scandium aluminum nitride (Sc3AlN4) (C2/m) | PET-OMAD-S (machine-learned potential) | average volume per atom: 10.5 Å^3/atom